First-principles data

## NbZr$_{2}$HfN$_{4}$ (P$\bar{6}$m2, #187)
PET-OMAD-S (machine-learned potential) results
lowest ω$_{opt}$(Γ) (< 0 if imaginary): 99.19 1/cm

## LuPt2Te6 (P-3m1)
rev-vdW-DF2 results
density: 9.06 g/cm³
energy relative to the most stable decomposition products: 13 meV atom⁻¹
total DOS at the Fermi energy: 0.25 per eV per atom

## RbSbO$_{2}$ (C2/c, #15)
r2SCAN meta-GGA results
density: 4.68 g/cm³

## Gd$_{2}$CCl (R$\bar{3}$m, #166)
r2SCAN meta-GGA results
maximum local magnetic moment: 7.02 μ_B
saturation magnetization: 2.10 T
magnitude of the spin polarisation P at the Fermi energy: 15 %
energy by which FM order is favored over the best competing order: 2 meV per magnetic atom

## ThNi8BeSi4 (Cc)
r2SCAN meta-GGA results
volume: 12.1 Å^3/atom

## WGeSi (I4mm, #107)
DFT-LDA results
in-plane ρ$_{0}$ × λ (⊥ c): 48.41 10⁻¹⁶ Ω m²
ρ$_{0λ}$ along c: 33.82 10⁻¹⁶ Ω m²

## HfAgCsF$_{6}$ (P4/nmm, #129)
r2SCAN meta-GGA results
computed minimum direct band gap: 4.27 eV

## silicon grown at 1100 °C with zinc and phosphorus doping concentrations of 10^16.95 and 10^16.56 cm⁻³
r2SCAN results
log₁₀ of the free-hole density n$_{h}$ in cm⁻³: 16.71
chemical-potential supersaturation: 0.00720 eV

## SrEuU2O8 (R-3m)
r2SCAN meta-GGA results
remark: the magnetic order is undecided
magnetic moment per atom: 0.58 μ_B/atom

## PbRbBr$_{3}$ (Pna2$_{1}$, #33)
r2SCAN+rVV10 results
computed minimum direct band gap: 3.83 eV

## BiThSb (I4/mmm, #139)
isotropic Eliashberg theory in PBEsol results
T$_{c}$ (isotropic Migdal–Eliashberg): 0.0 K

## Mo$_{3}$Te$_{3}$I (R$\bar{3}$, #148)
r2SCAN meta-GGA results
E$_{f}$: -0.33 eV atom⁻¹